| Crystal | Symmetry | Functional | Density of states at the Fermi level [per eV per atom] |
|---|---|---|---|
| Al12Mg16Y | R3m | r²SCAN | 0.29 |